First-principles data

[PBEsol + SOC] trigonal Bi2AuPd (P-3m1): electron phonon coupling lambda = 0.48, three lowest branches share of lambda = 44 %, superconducting temperature = 0.44 K, superconducting temperature anisotropic = 0.44 K, superconducting temperature by McMillan's formula = 0.51 K, superconducting temperature by Allen and Dynes formula = 0.52 K
[DFT-r2SCAN] L21 InCu2Y: electron phonon coupling lambda = 0.36, three lowest branches share of lambda = 51 %, superconducting temperature = 0.00 K, superconducting temperature anisotropic = 0.00 K, Sommerfeld coefficient with phonon enhancement = 4.5 mJ/(K² mol of formula units), states of both spins at Fermi level = 0.35 per eV per atom